First-principles data

crystal  symmetry  functional  remark  result
Ga5Zn5Mo4  Cmmm, orthorhombic  r2SCAN  -  crystal density 7.96 g cm⁻³; formation energy ΔEcp relative to the most competing phases 64 meV/atom; cohesive energy 3.23 eV per atom; total density of states (TDOS) at EF 0.51 per eV per atom
a-Te-Ge-Se (32 at.% Ge and 21 at.% Se, balance Te)  -  r2SCAN+rVV10  a learned potential made the glass  mass per unit volume 5.069 g cm⁻³; E 19.538 GPa; average CN 2.683; average bond length 2.581 Å; formation energy -0.017 eV per atom